Simulation summary

Task: estimate the optPBE-vdW result for NdPdGa6 intermetallic [P4/mmm] (remark: another spin order may be lower).
Answer: magnetic moment 3.62 μB/formula unit

Q: What does r2SCAN+rVV10 give for Na2LiNdBi2 intermetallic [P3m1] (remark: 4f moments left out)?
A: The magnetic moment is 0.00 μB/formula unit.

Task: estimate the r2SCAN+rVV10 result for BaAuI [Pnma].
Answer: magnetic moment 0.00 μB/formula unit

Q: What does r2SCANh give for K2CdGeTeSeS2 [Cm]?
A: The magnetic moment is 0.00 μB/formula unit.

Task: estimate the v2-sregTM result for CrSn2O6 (chromium tin oxide) [P42/mnm].
Answer: magnetic moment 2.00 μB/formula unit

Task: estimate the r2SCAN result for NiPd5S (nickel palladium sulfide) [P4/mmm].
Answer: magnetic moment 0.00 μB/formula unit

Task: estimate the r2SCAN result for BiTaO4 (bismuth tantalum oxide) [I41/amd].
Answer: magnetic moment 0.00 μB/formula unit

Task: estimate the r2SCAN+U result for Ni(BF4)F [P4/n].
Answer: magnetic moment 0.00 μB/formula unit

Task: estimate the r2SCAN result for Fe2CoSi (iron cobalt silicide) [P4mm].
Answer: magnetic moment 0.00 μB/formula unit

Task: estimate the r2SCAN+U result for CrNbF6 [P-1] (remark: the magnetic order is undecided).
Answer: magnetic moment 0.00 μB/formula unit

Task: estimate the r2SCAN result for Hf2CO2 [P-3m1].
Answer: magnetic moment 0.00 μB/formula unit

Task: estimate the r2SCAN+rVV10 result for CsLiReBr6 (cesium lithium rhenium bromide) [P-31c].
Answer: magnetic moment 0.00 μB/formula unit